Simulation summary

r2SCAN gives Ti2GaN (P6_3/mmc, hexagonal) a lowest principal resistivity ρ_min at 300 K (phonon scattering only) of 21.00 uOhm cm.